Calculated properties

Crystal, Space group, Method, Remark, Direct absorption onset at α = 1 μm⁻¹ [eV], Calculated offset of the absorption onset above the band gap [eV], Direct absorption onset at α = 10 μm⁻¹ [eV], Absorption coefficient at 589 nm from direct transitions [per μm], Theoretical maximum power conversion efficiency of a 0.5 μm thick solar cell from direct absorption [%]
O4SnZr, "I41/a, #88", r2SCAN shifted to the HSE06 gap, -, 5.05, 0.06, 5.49, 0.00, 0.0
Cs2NdPrS4, "P2/m, #10", r2SCAN+rVV10 shifted to the HSE06 gap, 4f levels left out, 3.35, 0.36, 3.52, 0.00, 1.8
RbCe(SO4)2·H2O, "P21/c, #14", r2SCAN+U shifted to the HSE06 gap, -, 7.06, 2.26, 8.06, 0.00, 0.0
3R-AgAlO2, -, r2SCAN shifted to the HSE06 gap, -, 4.16, 1.35, 4.20, 0.00, 0.0
H6InIr, "C2, #5", r2SCAN+rVV10 shifted to the HSE06 gap, -, 4.65, 1.16, 4.73, 0.00, 0.0
C3H6ClNO, "P21/c, #14", r2SCAN+rVV10 shifted to the HSE06 gap, -, 6.72, 0.23, 6.99, 0.00, 0.0
F8Na2VY, "Cmmm, #65", r2SCAN+U shifted to the HSE06 gap, -, 7.16, 3.49, 7.22, 0.00, 0.0
C24H28Nd2O26, P-1, r2SCAN+rVV10 shifted to the HSE06 gap, 4f levels left out, 2.91, 0.01, 3.03, 0.00, 5.5
V4O5(AsO4)2, P1, r2SCAN shifted to the HSE06 gap, -, 2.83, 0.02, 3.08, 0.00, 6.6
BaHgO2, "R-3m, #166", r2SCAN shifted to the HSE06 gap, -, 4.09, 0.11, 4.55, 0.00, 0.0
AgBr2Cs, "Cmcm, #63", r2SCAN+rVV10 shifted to the HSE06 gap, -, 3.87, 0.56, 4.75, 0.00, 0.1
CsH2I, Pmmn, r2SCAN+rVV10 shifted to the HSE06 gap, -, 5.47, 0.09, 5.81, 0.00, 0.0